When La2C [No. 166] is calculated with r2SCAN+rVV10, the volume of the unit cell (hexagonal axes, 9 atoms) is 248.8 Å³.
When PbZr3N [No. 63] is calculated with r2SCAN meta-GGA, the unit cell volume is 378.2 Å³ and the number of formula units Z is 4.
When inverse spinel Ga2FeO4 [No. 74] is calculated with r2SCAN+U, the volume of the unit cell (Z = 4) is 292.3 Å³.
We ran r2SCAN+U on NiBiLi4O6 [No. 5] and found that its unit cell volume (Z = 2) is 227.8 Å³.